DFT results

r2SCAN+rVV10 run on orthorhombic CoAsS (Pmn2_1) finished: unit-cell volume = 87.30 Å³, number of atoms in the cell = 6, volume per atom = 14.55 Å³
HISS+SOC run on orthorhombic In3GaP2Sb2 (Pmm2) finished: unit cell volume = 224.3 Å³, number of formula units Z = 1